compound & space group & system & functional & result \\
\hline
anatase O2Ti & - & Mg replacing Ti neighboring N replacing O & r²SCAN & lowest calculated energy vs. the NN pair (charge -3, separation 3.87 Å) -0.45 eV; lowest calculated energy vs. the NN pair (charge -3, separation 4.24 Å) -0.47 eV; lowest calculated energy vs. the NN pair (charge -3, separation 4.27 Å) -0.47 eV \\
wurtzite GaN & P63mc & C on N's site next to In on Ga's site & r²SCAN & lowest calculated energy vs. the NN pair (charge -1, separation 3.23 Å) -0.21 eV; lowest calculated energy vs. the NN pair (charge -1, separation 3.73 Å) -0.13 eV; lowest calculated energy vs. the NN pair (charge -1, separation 3.74 Å) -0.11 eV; lowest calculated energy vs. the NN pair (charge -1, separation 4.54 Å) -0.06 eV \\
HfZrO4 & Pc & F on O's site next to Ta on Hf's site, an ordered alloy & r²SCAN & lowest calculated energy vs. the NN pair (charge +2, separation 3.55 Å) -0.11 eV; lowest calculated energy vs. the NN pair (charge +2, separation 3.74 Å) -0.10 eV; lowest calculated energy vs. the NN pair (charge +2, separation 4.45 Å) -0.09 eV; lowest calculated energy vs. the NN pair (charge +2, separation 4.74 Å) -0.11 eV; lowest calculated energy vs. the NN pair (charge +2, separation 4.77 Å) -0.14 eV; lowest calculated energy vs. the NN pair (charge +2, separation 4.81 Å) -0.11 eV \\